r2SCAN+rVV10 with HSE06 band edges run on AgAlSiSe4 (I-4), Mg on Al's site, in the growth that favours it most finished: formation energy (charge 0, Fermi level at VBM) = 1.26 eV, formation energy (charge -1, Fermi level at VBM) = 1.43 eV
DFT (r2SCAN) run on TaVRhIr (I-4m2) finished: calculated band gap including spin-orbit coupling = 0.00 eV